DFT results

Crystal & Space group & Functional & Result \\
\hline
Hf$_{5}$Re$_{4}$Cu & P4/nmm & r²SCAN & magnetic moment per formula unit 0.00 μB \\
HfZrCu$_{3}$ & Cmcm & r²SCAN & magnetic moment 0.28 μB/formula unit \\
CeRh$_{3}$ & Pm$\bar{3}$m & PBE & total spin moment 0.00 μB/formula unit \\
Y3Bi2Te & Immm & r2SCAN+rVV10 & total magnetic moment per formula unit 0.00 μB \\